First-principles data

| compound | symmetry | system | functional | remark | result |
|---|---|---|---|---|---|
| Ru3Ta | P-6m2, no. 187 | 300 K | DFT-r2SCAN | - | 50% quantile of the κ_L-weighted phonon frequency distribution 112 cm⁻¹; 90% quantile of the κ_L-weighted phonon frequency distribution 172 cm⁻¹ |
| Y2Sc2BCl5 | C2/m | - | DFT-r2SCAN | - | DOS at E_F 0.37 per eV per atom |
| HfS2Br2 | C2/m | +4.5% biaxial strain in the (001) plane | r2SCAN+D3(BJ) | - | cell volume per atom 27.6 Å^3/atom |
| ordered Zn0.625Hg0.375S | P3m1, no. 156 | - | Stillinger-Weber (force field) | - | lowest ω_opt(Γ) (< 0 if imaginary) 22.63 cm⁻¹ |
| AgBa2Sb | Fm-3m, no. 225 | - | r2SCAN+rVV10 and r2SCAN | - | position of the strongest infrared absorption band 97 cm⁻¹; IR intensity of the most intense mode 1005 km/mol; IR intensity summed over all modes 1006 km/mol; maximum polar LO phonon wavenumber 122 cm⁻¹ |
| HfCuTlTe2Se | Cmcm, no. 63 | - | r2SCAN+rVV10 | - | cell volume per atom 25.9 Å^3/atom |
| Ti2V2Rh | I4/mmm | - | DFT-r2SCAN | - | real part ε_1 of the complex permittivity for 633 nm light -3.9; imaginary part of the dielectric constant at a wavelength of 633 nm 27 |
| HfPSe | P4/nmm | - | r2SCAN+rVV10 | - | heat of formation -1.22 eV per atom |
| copper(II) pyrovanadate (Cu2V2O7) | Fdd2, no. 43 | 300 K | DFT-r2SCAN | - | 3rd-order/2nd-order force ratio in percent for thermal displacements with classical statistics 16 |
| In4Sc | I4/m, no. 87 | - | DFT-r2SCAN | - | plasma frequency 5.66 eV; RMS Fermi velocity 6.36 ×10⁵ m/s; electrical resistivity times electron MFP 10.6 ×10⁻¹⁶ Ω m²; ω_p,min 5.38 eV; highest plasma frequency ω_p in any direction 5.80 eV; product of resistivity and electron mean free path along the most favourable axis 10.2 ×10⁻¹⁶ Ω m² |
| Pt7ScSi2 | I4/mmm, no. 139 | - | DFT-r2SCAN | - | average partial charge on scandium by Bader partitioning 1.74 e; average partial charge on platinum by Bader partitioning -0.71 e; average partial charge on silicon by Bader partitioning 1.63 e |
| Y2NiAl4Si2 | I4/mmm | - | DFT-r2SCAN | - | cell volume per atom 17.9 Å^3/atom |
| thallium cyanamide (Tl2CN2) | P-1, no. 2 | - | r2SCAN+rVV10 | without LO-TO splitting | highest-frequency Γ mode without LO–TO splitting 1950 cm⁻¹ |
| GaTaO4 | C2/m | - | DFT (LDA) | doubtful | m_e* 1.44 m₀ |
| Mn4Pt3 | R3, no. 146 | - | PBEsol+DMFT | not the ground state | maximum PM-phase persistent d-shell moment 3.865 μ_B; largest instantaneous d-shell magnetic moment 3.974 μ_B |
| ZnCo8Sc3 | R3m, no. 160 | - | DFT-r2SCAN | - | average partial charge on scandium by Bader partitioning 1.50 e; average partial charge on cobalt by Bader partitioning -0.56 e; average partial charge on zinc by Bader partitioning 0.01 e |
| Au2TiAl | Fm-3m | (110) surface | DFT-r2SCAN | - | surface energy 1.37 J/m^2 |
| Y2La2O | P4/mmm, no. 123 | - | r2SCAN+rVV10 | - | d_NN(Y–O) 2.31 Å; d_NN(La–O) 2.68 Å; d_NN(La–Y) 3.54 Å |
| InCuTeS | R3m, no. 160 | - | r2SCAN+SOC | The undoped crystal's own electrons and holes change the coefficient by 10 μV/K or more up to 10²¹ per cm³ at 300 K, up to 10²¹ at 600 K and up to 10²¹ at 900 K, and the second set's often at heavier doping and lower temperature too. Those values, of which some even have their sign reversed, hang on the overlap, and on giving electrons and holes the same relaxation time. r2SCAN can close a real gap. HSE06 gives these bands no gap | intrinsic Seebeck coefficient at room temperature -13 μV K⁻¹; intrinsic Seebeck coefficient at 600 K -30 μV K⁻¹; intrinsic Seebeck coefficient at 900 K -37 μV K⁻¹ |
| In5RbS8 | C2/m, no. 12 | interstitial H atom, at the chemical potential limit most favorable to the defect | r2SCAN with HSE06 band edges | further charges may be stable | ΔE_f(q = +1) with the Fermi energy at the VBM -0.51 eV |
| high-temperature barium metasilicate | - | - | DFT-r2SCAN | - | avg. on-site spring constant k of Ba 90 N/m; avg. on-site spring constant k of Si 746 N/m; avg. on-site spring constant k of O 293 N/m |
| HoCu4Cd | F-43m | - | DFT-r2SCAN | - | average partial charge on holmium by Bader partitioning 1.55 e; average partial charge on copper by Bader partitioning -0.36 e; average partial charge on cadmium by Bader partitioning -0.11 e |
| SnNb2 | I4/mmm, no. 139 | - | DFT-r2SCAN | - | ħω_p 4.0 eV; Fermi-surface rms of the electron group velocity 0.52 ×10⁶ m/s; electron–phonon coupling-weighted log-average phonon energy ħω_log 19 meV; ħω̄_2 21 meV; EPC constant λ × second moment of the phonon energy ⟨ω²⟩ 130 meV²; λ-weighted median phonon energy 21 meV |
| PtPd2Te3Se3 | R3, no. 146 | - | rev-vdW-DF2 | - | polycrystalline shear wave velocity 1.840 km s⁻¹; Debye temperature Θ_D from the average sound velocity 215.1 K |